Lu3InGaN5 [Imm2]
functional: PBEsol
unit cell volume (20 atoms): 245.9 Å³

LiV2O4 [P2_1/m]
functional: PBE
unit cell volume (Z = 2): 154.9 Å³
volume per atom: 11.07 Å³

anti-NiAs-type CrH
functional: PBEsol
unit cell volume (Z = 2): 26.04 Å³
volume per atom: 6.510 Å³

CsHoZnTe3 [Cmcm]
functional: PBE0
unit cell volume: 884.4 Å³
number of formula units Z: 4
volume per atom: 36.85 Å³

Ga3PAsSb [Imm2]
functional: PBE+D3
unit cell volume (12 atoms): 295.8 Å³
volume per atom: 24.65 Å³

AlTi4N3 [P6_3/mmc]
functional: MS2
unit cell volume (Z = 2): 179.0 Å³
volume per atom: 11.19 Å³

Mo2Co3Pt [P-6m2]
functional: HSE12
remark: doubtful
unit cell volume: 85.35 Å³
number of atoms in the cell: 6
volume per atom: 14.22 Å³

BaIrGa2 [P63/mmc]
functional: SevenNet-0 (machine-learned potential)
unit cell volume (8 atoms): 190.9 Å³

Nb2CN [Cmc2_1]
functional: r2SCAN
unit cell volume (16 atoms): 178.9 Å³

LaCI [C2/m]
functional: HSE06+D3
unit cell volume: 321.4 Å³
number of atoms in the cell: 12

Ba5CdO6 [Pmmm]
functional: PBEsol
unit cell volume (12 atoms): 231.6 Å³

Mo3Al [Fm-3m]
functional: TM
unit cell volume: 243.9 Å³
number of atoms in the cell: 16

Sr6SnGeNF [F-43m]
functional: PBEsol
unit cell volume: 1071 Å³
number of formula units Z: 4

AlSiS3 [C2/m]
functional: optB86b-vdW
unit cell volume: 385.4 Å³
number of formula units Z: 4

Ti4VPd3 [P4/mmm]
functional: r²SCAN-L
unit cell volume: 124.1 Å³
number of formula units Z: 1
volume per atom: 15.52 Å³

Zr3Ni2Si3Ge [Cm]
functional: PBEsol
unit cell volume (Z = 2): 275.5 Å³

FeAl3 [P63/mmc]
functional: r2SCAN
unit cell volume (Z = 2): 112.6 Å³

HgZn4SeTe4 [Cm]
functional: PBEsol
unit cell volume: 557.2 Å³
number of atoms in the cell: 20

AlVO3 [P1]
functional: r²SCAN+U
unit cell volume (40 atoms): 411.2 Å³
volume per atom: 10.28 Å³

KFeSe2 [C2/c]
functional: r2SCAN
unit cell volume: 449.8 Å³
number of atoms in the cell: 16

Cs4Pb4I7Cl5 [Pm]
functional: PBEsol
unit cell volume: 804.6 Å³
number of formula units Z: 1

Ca3SiO5 [I4/mcm]
functional: r2SCAN
unit cell volume (Z = 4): 440.3 Å³

K2HgSe2 [I4/mmm]
functional: r²SCAN+rVV10
unit cell volume (10 atoms): 367.4 Å³

CdCl2-type NiO2
functional: rVV10
unit cell volume (hexagonal axes, Z = 3): 91.43 Å³